Calculated properties

K2CoWO2(PO4)2 (space group P4_12_12, No. 92) by r2SCAN+U => unit cell volume (64 atoms) 914.6 Å³, volume per atom 14.29 Å³
AuCu3 (space group P-6m2, No. 187) by WC => volume of the conventional unit cell (Z = 1) 53.07 Å³
FeIrO4 (space group I4_1md, No. 109) by MACE-MPA-0 (machine-learned potential) => volume of the unit cell (Z = 4) 263.2 Å³, volume per atom 10.97 Å³
Sc2GaIn3N6 (space group Cm, No. 8) by PBEsol => conventional cell volume 279.8 Å³, number of formula units Z 2
Tl2ScSe2 (space group R-3m, No. 166) by PBE => unit cell volume (hexagonal axes, 30 atoms) 834.3 Å³
B2CSe (space group I-42d, No. 122) by HSE06 => unit-cell volume (Z = 4) 155.4 Å³
HgS (space group Cmcm, No. 63) by r2SCAN+rVV10 => unit cell volume (8 atoms) 206.8 Å³
TiNb14V (space group P4/mmm, No. 123) by r2SCAN => unit cell volume (16 atoms) 284.2 Å³
SnHfGeSiO8 (space group Imm2, No. 44) by MACE-MPA-0 (machine-learned potential) => conventional cell volume 256.1 Å³, number of formula units Z 2
CuZnAuGeTe4 (space group I-4, No. 82) by HSE06+D3 => unit cell volume (16 atoms) 434.9 Å³
Pb6S3Se2Te (space group P4/mmm, No. 123) by BLYP => unit-cell volume (12 atoms) 380.0 Å³
YbAg3Al2 (space group Cmmm, No. 65) by r2SCAN => volume of the unit cell 230.5 Å³, number of atoms in the cell 12
Mg4Al (space group Immm, No. 71) by PBEsol => cell volume (10 atoms) 211.0 Å³
C4Cl3CoO4Ge (space group R3, No. 146) by CHGNet 0.3.0+D3(BJ) (machine-learned potential) => unit-cell volume (hexagonal axes) 719.6 Å³, number of formula units Z 3
VMn2AlO6 (space group R3) by PBE (remark: not the ground state) => volume of the conventional unit cell (hexagonal axes) 298.9 Å³, number of formula units Z 3
Hf6Ge7Se7 (space group P2/c, No. 13) by r2SCAN+rVV10 => unit-cell volume (Z = 2) 775.2 Å³, volume per atom 19.38 Å³